Computed values

Within r²SCAN+rVV10, Rb2AgNbS4 (space group Fddd) is found to have a vibrational entropy at 50 K of 62.4 J/(mol K), a vibrational entropy at 100 K of 137.6 J/(mol K), a vibrational entropy at 200 K of 242.4 J/(mol K), a vibrational entropy at 298 K of 313.6 J/(mol K), a vibrational entropy at 600 K of 447.2 J/(mol K) and a vibrational entropy at 1000 K of 547.2 J/(mol K). Within PBEsol+DMFT, CoS (space group P63/mmc) (lattice parameters set to TaS values) is found to have a Sommerfeld constant of 23.52 mJ/(mol K²). V5RhPt4 (space group P4/mmm) was studied in r2SCAN meta-GGA, where its E_hull equals 42 meV atom⁻¹, its atomisation energy per atom equals 5.74 eV/atom, its density of states at the Fermi level equals 0.63 per eV per atom, its band-structure Sommerfeld coefficient γ_band equals 14.8 mJ/(mol K²), its mass density equals 13.43 g/cm3 and its formation energy E_f calculated with spin–orbit coupling (SOC) equals -0.586 eV/atom. Within r²SCAN+rVV10, Sn2AsSe4 (space group Cc) is found to have an E_hull of 129 meV atom⁻¹, an atomisation energy per atom of 3.22 eV/atom, a density of states at the Fermi level of 0.12 per eV per atom, a band-structure Sommerfeld coefficient γ_band of 2.03 mJ/(mol K²), a mass density of 5.48 g/cm3 and a formation energy E_f calculated with spin–orbit coupling (SOC) of -0.245 eV/atom. Within r²SCAN+rVV10, a-Sn–Al–Zn–O (20.3 at.% Sn, 9 at.% Al, 8.3 at.% Zn and 62.4 at.% O) (remark: a learned potential made the glass) is found to have a S_vib(300 K) of 2.26 k_B per atom and a zero-point energy of 71.9 meV atom⁻¹. SrLa2Te4 (space group I-42d) was studied in r²SCAN+rVV10, where its constant-volume heat capacity (Cv, 50 K) equals 95.9 J/(mol K), its constant-volume heat capacity (Cv, 100 K) equals 147.7 J/(mol K), its constant-volume heat capacity (Cv, 200 K) equals 167.3 J/(mol K), its constant-volume heat capacity (Cv, 298 K) equals 171.5 J/(mol K), its constant-volume heat capacity (Cv, 600 K) equals 173.6 J/(mol K) and its constant-volume heat capacity (Cv, 1000 K) equals 174.3 J/(mol K). Within PBEsol+DMFT, Co4AgAl5 (space group P4/mmm) is found to have a Sommerfeld constant of 16.92 mJ/(mol K²). Within PBEsol+DMFT, ScHfIrCo (space group F-43m) ((110) plane strained biaxially by -2%) is found to have a Sommerfeld constant of 13.244 mJ/(mol K²).